Simulation summary

orthorhombic aluminum molybdate by r2SCAN with independent particles and HSE06's gap → Abbe no. 28.2, polarization anisotropy of the absorption onset 0.06 eV, ion-clamped dielectric constant within the independent-particle approximation (IPA) 3.55, maximum theoretical power conversion efficiency (PCE) of a solar absorber layer 500 nm thick 0.0 %, α at λ = 589 nm 0.00 per μm